{"compound": "Zn2SSe", "space_group": "No. 156", "method": "PBEsol", "unit cell volume [Å³]": 83.23, "number of formula units Z": 1}
{"compound": "YScInN3", "space_group": "No. 107", "method": "PET-OMat-S (machine-learned potential)", "unit cell volume (Z = 2) [Å³]": 158.3}
{"compound": "Ir3Rh2Cu2", "space_group": "No. 44", "method": "r2SCAN", "unit cell volume (14 atoms) [Å³]": 187.6}
{"compound": "SrFe2HfO6", "space_group": "No. 155", "method": "SevenNet-0 (machine-learned potential)", "unit cell volume (hexagonal axes, 30 atoms) [Å³]": 355.8}
{"compound": "Cs2HgI", "space_group": "Cmcm", "method": "HSE06", "unit cell volume [Å³]": 947.7, "number of formula units Z": 4, "volume per atom [Å³]": 59.23}
{"compound": "YAg4Zn2", "space_group": "No. 139", "method": "PBEsol", "unit cell volume (14 atoms) [Å³]": 246.1}
{"compound": "Mg3Zn4Se7", "space_group": "R3m", "method": "PET-MAD-S 1.6 (machine-learned potential)", "unit cell volume (hexagonal axes, Z = 3) [Å³]": 1017}
{"compound": "In4GaPSb4", "space_group": "No. 160", "method": "PBEsol", "unit cell volume (hexagonal axes) [Å³]": 944.5, "number of atoms in the cell": 30}
{"compound": "Na2HfGeO5", "space_group": "P212121", "method": "r2SCAN+rVV10", "unit cell volume (36 atoms) [Å³]": 465.8}
{"compound": "TiSiC2", "space_group": "No. 8", "method": "MACE-MPA-0 (machine-learned potential)", "unit cell volume [Å³]": 657.4, "number of atoms in the cell": 56}
{"compound": "Mn2InC2", "space_group": "No. 65", "method": "PBEsol", "remark": "not the ground state", "unit cell volume (Z = 2) [Å³]": 111.4}
{"compound": "Ta4MoTe2", "space_group": "No. 139", "method": "r2SCAN+rVV10", "unit cell volume (14 atoms) [Å³]": 288.3}
{"compound": "Li2BaMg2Ga2", "space_group": "No. 166", "method": "r2SCAN", "unit cell volume (hexagonal axes, 21 atoms) [Å³]": 509.1}
{"compound": "NbC", "space_group": "No. 71", "method": "PET-OMat-S (machine-learned potential)", "unit cell volume [Å³]": 45.70, "number of atoms in the cell": 4, "volume per atom [Å³]": 11.43}
{"compound": "LiReN2", "space_group": "No. 194", "method": "r2SCAN", "unit cell volume (8 atoms) [Å³]": 73.20}
{"compound": "In5Ga2AsSb6", "space_group": "No. 160", "method": "r2SCAN", "unit cell volume (hexagonal axes, 42 atoms) [Å³]": 1362, "volume per atom [Å³]": 32.43}